formula & space group & system & functional & result \\
\hline
ordered Sn3As3.5P0.5 & C2, no. 5 & temperature: 900, bands: hse06, carriers: holes, doping: 19 & strained cells' levels (r²SCAN, without spin-orbit coupling) & deformation potential E_def of the valence band 1.3 eV \\
Mn3CuN & P-4m2 & - & PBEsol+DMFT & largest lasting magnetic moment of any d shell in the paramagnetic regime 2.439 μ_B; maximum instantaneous local moment of a d shell 2.955 μ_B \\
YSc2GaN4 & Pmm2, no. 25 & - & DFT-r2SCAN & CBM effective mass 0.75 m_0 \\
Au2Cu2SnIn & I4mm, no. 107 & - & DFT-PBEsol & ΔEf -0.13 eV atom⁻¹ \\
Hf6CN2 & P-31m, no. 162 & (10-10)-plane biaxial strain: -0.5% & DFT-HSE06 & DOS near EF (about ±0.2 eV) 0.588 states/eV per atom; elastic strain energy 1.066 meV atom⁻¹; mean biaxial stress (tension positive) -2.123 GPa \\
Sc6RuTe2 & P31m, no. 157 & point defect Mo_Sc (11-fold site), 1 out of 18 & DFT-r2SCAN & DOS near EF (about ±0.4 eV) 0.767 states/eV per atom \\
Zr2NiRh5 & Pbam, no. 55 & - & DFT-r2SCAN & ρλ product along the least favorable axis 11.8 ×10⁻¹⁶ Ω m² \\
TiTaIrNi5 & Pmm2, no. 25 & - & PET-OMat-S (machine-learned potential) & ΔEf -0.45 eV atom⁻¹ \\
SrUP2S8 & P42/mbc, no. 135 & - & r²SCAN+rVV10 & magnetic moment 0.17 μB/atom \\
FeRu5Ga4 & P4/mmm, no. 123 & - & DFT-r2SCAN & bulk modulus 229 GPa \\
Mn3Cr(PO4)6 & R3, no. 146 & - & DFT-HSE06 & calculated E_gap 1.05 eV \\
ScNbO4 & C2/m & - & DFT-r2SCAN & ratio of bulk modulus to shear modulus 3.06; vl 7.65 km s⁻¹; transverse sound velocity 3.65 km s⁻¹; average speed of sound 4.10 km s⁻¹; Debye temperature (ΘD) 511 K; minimum lattice thermal conductivity κ_min 1.5 W/mK \\